DFT results

r2SCAN+rVV10 gives LiYF4 (space group I41/a) a highest zone-center phonon frequency with LO-TO splitting of 599 cm^-1.
r2SCANh predicts that rock-salt europium monosulfide (space group Fm-3m) (remark: the same as without the splitting, since it is a metal in r²SCANh) has a highest zone-center phonon frequency with LO-TO splitting of 179 cm^-1. Experimentally, it has a zone-centre LO phonon of 266.5 cm⁻¹ (cubic, IR measurement).